First-principles data

DFT-HSE06 predicts that sodium lanthanum indium chloride (NaLaIn2Cl6) (R3, rhombohedral) has an average electron effective mass of 0.79 m_0.

DFT-r2SCAN predicts that KSmP4O12 (C2/c, monoclinic) has an average electron effective mass of 0.53 m_0.

r2SCAN+rVV10 gives silver gold aluminum telluride (AgAuAl2Te4) (I-4, tetragonal) an average electron effective mass of 0.12 m_0.

BEEF-vdW gives KBrF2 (P6_3/mmc, hexagonal) an average electron effective mass of 1.12 m_0.

HSE06+D3 predicts that Al6Se5S (P3m1) (+3% biaxial strain in the (0001) plane) has an average electron effective mass of 0.47 m_0.

DFT-r2SCAN gives silver rhodium fluoride (Ag5Rh2F12) (C2/m, monoclinic) an average electron effective mass of 7.00 m_0.

DFT (LDA) gives potassium tin bromide (K2SnBr6) (I4/m, tetragonal) (keeping the K2GeBr6 lattice) an average electron effective mass of 0.35 m_0.

DFT (LDA) predicts that Rb2TeCl2Br4 (I4/m, tetragonal) has an average electron effective mass of 0.44 m_0.

DFT-r2SCAN predicts that SrZnOS (P2_12_12_1, orthorhombic) has an average electron effective mass of 0.31 m_0.

DFT (LDA) gives magnesium thallium selenide (MgTl2Se4) (P-42m, tetragonal) (remark: doubtful: the gap is so narrow that the bands may be inverted) an average electron effective mass of 0.05 m_0.

DFT-r2SCAN predicts that europium magnesium hydride (Eu2MgH6) (P-3m1, trigonal) has an average electron effective mass of 0.54 m_0.

TASK predicts that CdZn5STe3Se2 (Pm) has an average electron effective mass of 0.17 m_0.

r2SCAN+rVV10 gives lanthanum platinum antimonide (LaPtSb) (F-43m, cubic) an average electron effective mass of 0.05 m_0.

DFT-r2SCAN predicts that CrVO4-type TlPO4 has an average electron effective mass of 0.34 m_0.

DFT-r2SCAN predicts that AuAsP2O8 (C2/m, monoclinic) has an average electron effective mass of 0.84 m_0.

DFT (LDA) gives sodium bismuth fluoride (NaBiF6) (R-3, rhombohedral) an average electron effective mass of 1.03 m_0.